Calculated properties

- Cu₃O₁₂Os₂Ti₂ (Pn3̄): r2SCAN+U noncollinear (NCL) energy gain ΔE vs. the lowest collinear (CL) state 0.0 meV per magnetic atom, noncollinear stabilization energy with the crystal structure held fixed 0.0 meV per magnetic atom, energy gain of noncoplanar order over the lowest coplanar or collinear state 0.0 meV per magnetic atom, stabilization energy of the most stable spin configuration found, collinear or not, relative to the trial's own configuration 0.0 meV per magnetic atom, net magnetic moment per magnetic atom with unconstrained spin directions 0.60 Bohr magnetons, net magnetization μ₀M with unconstrained spin directions 0.17 T
- MnNi₂ (I4₁/amd): r2SCAN meta-GGA noncollinear (NCL) energy gain ΔE vs. the lowest collinear (CL) state 4.8 meV per magnetic atom, noncollinear stabilization energy with the crystal structure held fixed 3.3 meV per magnetic atom, energy gain of noncoplanar order over the lowest coplanar or collinear state 0.0 meV per magnetic atom, stabilization energy of the most stable spin configuration found, collinear or not, relative to the trial's own configuration 4.8 meV per magnetic atom, angle between moments on the nearest non-collinearly aligned neighbours 119 degrees, net magnetic moment per magnetic atom with unconstrained spin directions 0.88 Bohr magnetons